First-principles data

When the (1 0 0) facet of LaCuOS (space group #129) (6.0 Å film) is calculated with PBE+D3(BJ), the surface electron affinity is 2.67 eV.
When the (1 0 0) facet of GaAl2N3 (space group #36) (9.4 Å film) is calculated with HSE06@PBE, the surface electron affinity is 2.84 eV.
When the (1 1 1) facet of Si (9.4 Å film, hydrogen-capped) is calculated with PBE, the surface electron affinity is 3.69 eV.
We ran PBEsol on a 2D form of Pb3Bi2Sb4Te12 and found that its electron affinity is 4.36 eV.
When a 2D form of InGaSSe is calculated with LDA (remark: doubtful), the electron affinity is 4.76 eV.
When a sheet of CdCl2 (space group R-3m) (1 layer) is calculated with LAK, the surface electron affinity is 3.59 eV.
When the (1 0 0) facet of Bi2O2Te (space group #139) (3.9 Å film) is calculated with PBE, the surface electron affinity is 3.61 eV.
We ran optB88-vdW on a 2D form of InGaSeTe (two layers, turned 180°, Te over Se) (remark: doubtful) and found that its electron affinity is 4.92 eV.